{"compound": "trigonal Cs3AgI2", "space_group": "No. 164", "method": "the RPA on the volume (on r²SCAN's orbitals)", "V_RPA [Å³/atom]": 45.54}